Simulation summary

crystal	symmetry	theory	result
AgSn	R-3m	DFT (PBE)	volume of the unit cell (hexagonal axes, 6 atoms) 137.2 Å³
rhombohedral LiBO2	R-3	DFT (r2SCAN)	volume of the unit cell (hexagonal axes, Z = 18) 701.3 Å³
monoclinic ordered Mg0.5Hg0.5O	C2	MACE-MPA-0 (machine-learned potential)	volume of the unit cell (8 atoms) 120.1 Å³
triclinic CH8N4O4Te	P-1	r²SCAN+D3(BJ)	volume of the unit cell 333.0 Å³; number of atoms in the cell 36
tetragonal Ni9InSb2	P4/mmm	DFT (r2SCAN)	volume of the unit cell (12 atoms) 150.6 Å³
trigonal Fe3Co2Mn	P-3m1	SevenNet-0 (machine-learned potential)	volume of the unit cell 64.73 Å³; number of formula units Z 1
rhombohedral Cs2Re2Se5	R-3c	r²SCAN+rVV10	volume of the unit cell (hexagonal axes) 5231 Å³; number of formula units Z 18
orthorhombic Hf2WN	Immm	DFT (r2SCAN)	volume of the unit cell 128.2 Å³; number of atoms in the cell 8
monoclinic Fe3O4	C2/m	hybrid DFT (HSE06)	volume of the unit cell 599.8 Å³; number of atoms in the cell 56; volume per atom 10.71 Å³
orthorhombic Pb4SnTe5	Immm	PET-OMat-S (machine-learned potential)	volume of the unit cell 699.9 Å³; number of formula units Z 2
Mg3HgZn2S2Se4	P1	PET-OMat-S+D3(BJ) (machine-learned potential)	volume of the unit cell (12 atoms) 288.6 Å³
orthorhombic VFe2Pt6	Fmmm	MACE-MPA-0 (machine-learned potential)	volume of the unit cell (36 atoms) 524.0 Å³; volume per atom 14.56 Å³
triclinic CrTi2O5	P-1	r²SCAN+U	volume of the unit cell 168.8 Å³; number of formula units Z 2
hexagonal Ti4CrAlC2	P-6m2	DFT (r2SCAN)	volume of the unit cell 109.4 Å³; number of atoms in the cell 8; volume per atom 13.67 Å³
cubic NbO	Pm-3m	DFT (PBE)	volume of the unit cell (Z = 3) 75.88 Å³
tetragonal CaLa2Ga3	P4/mmm	DFT-LDA	volume of the unit cell 146.0 Å³; number of atoms in the cell 6
rhombohedral ordered AuBr0.5I0.5	R3m	DFT (PBEsol)	volume of the unit cell (hexagonal axes, 12 atoms) 371.9 Å³; volume per atom 30.99 Å³
tetragonal CaAg2InS4	I-42m	vdW-DF-cx	volume of the unit cell 345.8 Å³; number of atoms in the cell 16
cubic GaZr7N8	Fm-3m	DFT (r2SCAN)	volume of the unit cell 755.8 Å³; number of atoms in the cell 64
monoclinic Ge2Si	C2/m	PET-OMAD-S (machine-learned potential)	volume of the unit cell (Z = 8) 521.3 Å³
CuZnSi2O6	C2/c	r²SCAN+U	volume of the unit cell 442.4 Å³; number of formula units Z 4
cubic AuCaBi	F-43m	HSEsol	volume of the unit cell (12 atoms) 318.6 Å³
β-NaLiSO4	-	DFT (r2SCAN)	volume of the unit cell 491.8 Å³; number of formula units Z 6
tetragonal MoCu2Ag	P4/mmm	DFT (r2SCAN)	volume of the unit cell 55.75 Å³; number of atoms in the cell 4